DFT results

Q: What does r2SCAN give for trigonal Cr₂Te₃ (space group P3̄1c, trigonal)?
A: The elastic constant (C11) is 88.6 GPa, the elastic constant (C12) is 26.2 GPa, the elastic constant (C13) is 28.9 GPa, the elastic constant (C33) is 61.0 GPa, the elastic constant (C44) is 32.7 GPa and the elastic constant (C15) is 4.0 GPa.

Task: estimate the r2SCAN result for monoclinic Zr₃CuGa₃ (space group C2/m, monoclinic).
Answer: states at the Fermi level per eV per atom of its element (Zr 4d) 0.94, states at the Fermi level per eV per atom of its element (Cu 3d) 0.14, states at the Fermi level per eV per atom of its element (Ga 4s) 0.009 and states at the Fermi level per eV per atom of its element (Ga 4p) 0.18

Task: estimate the r2SCAN result for monoclinic NdGaC(112̄) (space group C2/m, monoclinic).
Answer: surface energy 0.90 J/m2

Task: estimate the r2SCAN result for monoclinic NaLi₃U₂Se₆ (space group C2/m, monoclinic).
Answer: net magnetic moment 0.33 μB/atom